Computed values

When defect chalcopyrite CoGa$_2$S$_4$ (FM configuration) is calculated with PBE0, the net magnetic moment μ is 0.4 μB per atom.

We ran r²SCAN on BiMgIO6 (P312) (at 600 K) and found that its intragrain lattice thermal conductivity along a for a grain size of 100 nm is 2.2 W/(m·K), its lattice thermal conductivity κ$_L$ of an individual 100 nm crystallite along the b axis is 2.2 W/(m·K) and its lattice contribution to the thermal conductivity along c within one grain of size 100 nm is 2.1 W/(m·K).

We ran r²SCAN with spin-orbit coupling, self-consistent on Zr$_3$Fe$_8$Cu (No. 160) and found that its MCA constant K from self-consistent r2SCAN calculations is -0.15 MJ/m³ and its MCA energy per magnetic atom calculated self-consistently with r²SCAN is -0.019 meV.

We ran r²SCAN on Ca$_2$Ir$_3$PdGa$_4$ (No. 115) (remark: metallic, and in good metals electrons carry most of the heat) and found that its K/G is 3.79, its compressional wave velocity is 4.23 km/s, its v$_t$ is 1.87 km/s, its average acoustic velocity is 2.11 km/s, its Debye temperature T$_D$ is 239 K and its amorphous limit of the lattice thermal conductivity is 0.64 W/(m·K).

We ran r²SCAN on RbKCl$_2$F$_2$ (No. 107) and found that its Rb 4p electron count per atom (filled states) is 6.0, its DOS-weighted average of E − E$_{VBM}$ over occupied Rb 4p states is -7.71 eV, its K 3p electron count per atom (filled states) is 6.0, its DOS-weighted average of E − E$_{VBM}$ over occupied K 3p states is -10.71 eV, its Cl 3p electron count per atom (filled states) is 4.9 and its DOS-weighted average of E − E$_{VBM}$ over occupied Cl 3p states is -2.15 eV.

We ran r²SCAN+rVV10 on Cs$_3$Ce$_2$NpTe$_6$ (No. 12) and found that its formation energy is -1.6 eV atom⁻¹.

When hexagonal diamond Si (P63/mmc) is calculated with r²SCAN, the Raman shift of the strongest line is 513 cm-1, the percent area of the most intense Raman band is 63, the Raman efficiency of the strongest peak is 1900 ×10⁻⁹ per cm per sr, the total Raman efficiency S$_{tot}$ is 3000 ×10⁻⁹ per cm per sr and the ⟨ε$_∞$⟩ is 11.72. When Si (Fd-3m) is measured, the electronic permittivity is 11.9 (optical frequency).

When F-43m ZnSe(110) on I-42d CdSnP2(110) is calculated with r²SCAN+rVV10 with HSE06 band edges (remark: not checked against measurements), the hole barrier from ZnSe into CdSnP$_2$ is -0.47 eV and the electron barrier from CdSnP$_2$ into ZnSe is 0.68 eV.